Simulation summary

1. Ag5 Ca2 Zn2 in P4/mmm: DFT (r2SCAN) unscreened Drude plasma energy 6.02 eV, minimum unscreened ħω_p over polarizations 4.80 eV, ħω of the lowest plasmon 8.72 eV, plasmonic FOM (−Re ε/Im ε) at 633 nm 2.1, solar absorptivity of the opaque material 18 %, fraction of daylight transmitted by a 10-nm-thick film 40 %
2. Ca2 Ge2 Ni2 Rh1 in Pmma: DFT (r2SCAN) unscreened Drude plasma energy 2.44 eV, minimum unscreened ħω_p over polarizations 1.33 eV, ħω of the lowest plasmon 13.70 eV, plasmonic FOM (−Re ε/Im ε) at 633 nm 0.27, solar absorptivity of the opaque material 42 %, fraction of daylight transmitted by a 10-nm-thick film 32 %
3. La2AgAl in Pmm2: DFT (r2SCAN) unscreened Drude plasma energy 2.97 eV, minimum unscreened ħω_p over polarizations 2.36 eV, ħω of the lowest plasmon 11.49 eV, plasmonic FOM (−Re ε/Im ε) at 633 nm 0.28, solar absorptivity of the opaque material 38 %, fraction of daylight transmitted by a 10-nm-thick film 23 %
4. Ni1 Te1 V1 in P-3m1: r2SCAN+rVV10 unscreened Drude plasma energy 1.52 eV, minimum unscreened ħω_p over polarizations 0.77 eV, ħω of the lowest plasmon 17.88 eV, solar absorptivity of the opaque material 54 %, fraction of daylight transmitted by a 10-nm-thick film 23 %, spectral width of the indefinite-permittivity range 0.00 eV
5. Ga6 Pd1 Rh5 in Immm: DFT (r2SCAN) unscreened Drude plasma energy 4.82 eV, minimum unscreened ħω_p over polarizations 4.59 eV, ħω of the lowest plasmon 19.41 eV, solar absorptivity of the opaque material 44 %, fraction of daylight transmitted by a 10-nm-thick film 33 %, spectral width of the indefinite-permittivity range 0.00 eV
6. Pd8Bi2As in C2/m: DFT (r2SCAN) unscreened Drude plasma energy 4.07 eV, minimum unscreened ħω_p over polarizations 3.14 eV, plasmonic FOM (−Re ε/Im ε) at 633 nm 0.23, solar absorptivity of the opaque material 39 %, fraction of daylight transmitted by a 10-nm-thick film 25 %, spectral width of the indefinite-permittivity range 0.00 eV
7. Co1 Pt1 Te4 in C2/m: r2SCAN+rVV10 unscreened Drude plasma energy 4.03 eV, minimum unscreened ħω_p over polarizations 3.13 eV, ħω of the lowest plasmon 18.98 eV, solar absorptivity of the opaque material 43 %, fraction of daylight transmitted by a 10-nm-thick film 20 %, spectral width of the indefinite-permittivity range 0.00 eV
8. Al15 Hf1 Tb4 in R-3m: DFT (r2SCAN) unscreened Drude plasma energy 3.97 eV, minimum unscreened ħω_p over polarizations 3.54 eV, ħω of the lowest plasmon 15.34 eV, solar absorptivity of the opaque material 38 %, fraction of daylight transmitted by a 10-nm-thick film 16 %, spectral width of the indefinite-permittivity range 0.00 eV
9. Ag9 Au2 Sb1 in P4/mmm: DFT (r2SCAN) unscreened Drude plasma energy 6.71 eV, minimum unscreened ħω_p over polarizations 6.55 eV, plasmonic FOM (−Re ε/Im ε) at 633 nm 2.3, solar absorptivity of the opaque material 21 %, fraction of daylight transmitted by a 10-nm-thick film 42 %, spectral width of the indefinite-permittivity range 0.00 eV
10. In1 S1 Zr2 in R3m: DFT (r2SCAN) unscreened Drude plasma energy 3.56 eV, minimum unscreened ħω_p over polarizations 2.19 eV, ħω of the lowest plasmon 14.78 eV, solar absorptivity of the opaque material 44 %, fraction of daylight transmitted by a 10-nm-thick film 21 %, spectral width of the indefinite-permittivity range 0.00 eV
11. Zr2PdPt in Pmn21: DFT (r2SCAN) unscreened Drude plasma energy 3.03 eV, minimum unscreened ħω_p over polarizations 2.77 eV, ħω of the lowest plasmon 14.35 eV, solar absorptivity of the opaque material 45 %, fraction of daylight transmitted by a 10-nm-thick film 27 %, spectral width of the indefinite-permittivity range 0.00 eV
12. Cu1 Rh2 Zn1 in P4/mmm: DFT (r2SCAN) unscreened Drude plasma energy 6.09 eV, minimum unscreened ħω_p over polarizations 5.99 eV, ħω of the lowest plasmon 19.10 eV, plasmonic FOM (−Re ε/Im ε) at 633 nm 0.39, solar absorptivity of the opaque material 32 %, fraction of daylight transmitted by a 10-nm-thick film 27 %
13. Au1 Ga1 in Pnma: DFT (r2SCAN) unscreened Drude plasma energy 6.31 eV, minimum unscreened ħω_p over polarizations 5.21 eV, ħω of the lowest plasmon 12.31 eV, plasmonic FOM (−Re ε/Im ε) at 633 nm 0.63, solar absorptivity of the opaque material 27 %, fraction of daylight transmitted by a 10-nm-thick film 13 %
14. La6 P5 Se1 in C2/m: r2SCAN+rVV10 unscreened Drude plasma energy 2.92 eV, ħω of the lowest plasmon 0.91 eV, width of the transparency window above the plasmon 0.46 eV, solar absorptivity of the opaque material 68 %, fraction of daylight transmitted by a 10-nm-thick film 49 %, spectral width of the indefinite-permittivity range 0.00 eV
15. Cr1 W5 in Cmmm: DFT (r2SCAN) unscreened Drude plasma energy 5.83 eV, minimum unscreened ħω_p over polarizations 5.70 eV, ħω of the lowest plasmon 10.65 eV, solar absorptivity of the opaque material 37 %, fraction of daylight transmitted by a 10-nm-thick film 17 %, spectral width of the indefinite-permittivity range 0.00 eV
16. Pt1 Rh4 V1 in Cmmm: DFT (r2SCAN) unscreened Drude plasma energy 5.42 eV, minimum unscreened ħω_p over polarizations 4.44 eV, ħω of the lowest plasmon 9.25 eV, plasmonic FOM (−Re ε/Im ε) at 633 nm 0.59, solar absorptivity of the opaque material 23 %, fraction of daylight transmitted by a 10-nm-thick film 8 %
17. P1 Pd1 Rh1 in P4/nmm: DFT (r2SCAN) unscreened Drude plasma energy 2.96 eV, minimum unscreened ħω_p over polarizations 2.89 eV, ħω of the lowest plasmon 19.93 eV, solar absorptivity of the opaque material 49 %, fraction of daylight transmitted by a 10-nm-thick film 27 %, spectral width of the indefinite-permittivity range 0.00 eV
18. La1 N6 Zr4 in Cmcm: DFT (r2SCAN) unscreened Drude plasma energy 2.79 eV, minimum unscreened ħω_p over polarizations 1.35 eV, ħω of the lowest plasmon 1.40 eV, interband transition threshold 0.62 eV, width of the transparency window above the plasmon 0.05 eV, solar absorptivity of the opaque material 66 %
19. Al4 Ba2 Ga1 Zn3 in P-4m2: DFT (r2SCAN) unscreened Drude plasma energy 4.70 eV, minimum unscreened ħω_p over polarizations 3.41 eV, ħω of the lowest plasmon 11.50 eV, plasmonic FOM (−Re ε/Im ε) at 633 nm 0.15, solar absorptivity of the opaque material 40 %, fraction of daylight transmitted by a 10-nm-thick film 23 %
20. Rh4 Sb3 Sr2 Zr1 in P-4m2: DFT (r2SCAN) unscreened Drude plasma energy 2.47 eV, minimum unscreened ħω_p over polarizations 2.21 eV, ħω of the lowest plasmon 13.97 eV, solar absorptivity of the opaque material 51 %, fraction of daylight transmitted by a 10-nm-thick film 34 %, spectral width of the indefinite-permittivity range 0.00 eV
21. Ir2 Sc2 Zr1 in P-3m1: DFT (r2SCAN) unscreened Drude plasma energy 4.36 eV, ħω of the lowest plasmon 12.79 eV, solar absorptivity of the opaque material 50 %, fraction of daylight transmitted by a 10-nm-thick film 19 %, spectral width of the indefinite-permittivity range 0.00 eV, mean imaginary dielectric constant ε₂ due to interband transitions at wavelengths of 800 to 2500 nm 14
22. Hf1 Nb1 Si2 in Pmc2_1: DFT (r2SCAN) unscreened Drude plasma energy 3.99 eV, minimum unscreened ħω_p over polarizations 3.56 eV, ħω of the lowest plasmon 19.47 eV, plasmonic FOM (−Re ε/Im ε) at 633 nm 0.01, solar absorptivity of the opaque material 44 %, fraction of daylight transmitted by a 10-nm-thick film 25 %
23. Zr2NiAl in P-1: DFT (r2SCAN) unscreened Drude plasma energy 2.68 eV, minimum unscreened ħω_p over polarizations 2.26 eV, ħω of the lowest plasmon 16.29 eV, plasmonic FOM (−Re ε/Im ε) at 633 nm 0.18, solar absorptivity of the opaque material 40 %, fraction of daylight transmitted by a 10-nm-thick film 25 %
24. Sc2Ir12P7 in P-6: DFT (r2SCAN) unscreened Drude plasma energy 2.11 eV, minimum unscreened ħω_p over polarizations 1.73 eV, ħω of the lowest plasmon 23.05 eV, solar absorptivity of the opaque material 51 %, fraction of daylight transmitted by a 10-nm-thick film 24 %, spectral width of the indefinite-permittivity range 0.00 eV
25. Ag1 F12 Hg6 in R-3: DFT (r2SCAN) unscreened Drude plasma energy 2.40 eV, ħω of the lowest plasmon 1.41 eV, width of the transparency window above the plasmon 2.99 eV, solar absorptivity of the opaque material 76 %, fraction of daylight transmitted by a 10-nm-thick film 96 %, spectral width of the indefinite-permittivity range 0.00 eV
26. Cu3 La1 in Pmmn: DFT (r2SCAN) unscreened Drude plasma energy 3.61 eV, minimum unscreened ħω_p over polarizations 2.31 eV, ħω of the lowest plasmon 11.01 eV, plasmonic FOM (−Re ε/Im ε) at 633 nm 0.79, solar absorptivity of the opaque material 35 %, fraction of daylight transmitted by a 10-nm-thick film 36 %
27. Mg2Pd3Zn3 in Pmmm: DFT (r2SCAN) unscreened Drude plasma energy 7.22 eV, minimum unscreened ħω_p over polarizations 6.59 eV, ħω of the lowest plasmon 9.94 eV, plasmonic FOM (−Re ε/Im ε) at 633 nm 2.3, solar absorptivity of the opaque material 23 %, fraction of daylight transmitted by a 10-nm-thick film 51 %
28. Y3Ru2Rh in Cmmm: DFT (r2SCAN) unscreened Drude plasma energy 5.81 eV, minimum unscreened ħω_p over polarizations 5.65 eV, ħω of the lowest plasmon 11.52 eV, plasmonic FOM (−Re ε/Im ε) at 633 nm 0.18, solar absorptivity of the opaque material 41 %, fraction of daylight transmitted by a 10-nm-thick film 39 %
29. Ce1 Rh1 Sb1 in Pnma: DFT (r2SCAN) unscreened Drude plasma energy 1.89 eV, minimum unscreened ħω_p over polarizations 1.79 eV, ħω of the lowest plasmon 15.36 eV, solar absorptivity of the opaque material 53 %, fraction of daylight transmitted by a 10-nm-thick film 29 %, spectral width of the indefinite-permittivity range 0.00 eV
30. As1 Bi3 La8 Te4 in R-3m: r2SCAN+rVV10 unscreened Drude plasma energy 3.24 eV, ħω of the lowest plasmon 1.21 eV, width of the transparency window above the plasmon 0.15 eV, solar absorptivity of the opaque material 63 %, fraction of daylight transmitted by a 10-nm-thick film 50 %, spectral width of the indefinite-permittivity range 0.00 eV
31. Ca2 Ge3 Pt4 Zr1 in P-4m2: DFT (r2SCAN) unscreened Drude plasma energy 3.06 eV, minimum unscreened ħω_p over polarizations 2.76 eV, ħω of the lowest plasmon 14.81 eV, solar absorptivity of the opaque material 49 %, fraction of daylight transmitted by a 10-nm-thick film 30 %, spectral width of the indefinite-permittivity range 0.00 eV
32. As1 Ge2 Te4 in C2/m: r2SCAN+rVV10 unscreened Drude plasma energy 3.37 eV, minimum unscreened ħω_p over polarizations 2.96 eV, ħω of the lowest plasmon 17.05 eV, solar absorptivity of the opaque material 41 %, fraction of daylight transmitted by a 10-nm-thick film 13 %, spectral width of the indefinite-permittivity range 0.00 eV